| Crystal | Space group | System | Functional | Remark | Result |
|---|---|---|---|---|---|
| Mn2CrCl6 | #12 | - | r²SCAN+U+rVV10 | - | volume per atom 22 Å^3/atom |
| ordered In0.5Ga0.5Se0.75S0.25 | - | isolated sheet | PBEsol | doubtful | VBM depth below vacuum 6.0 eV |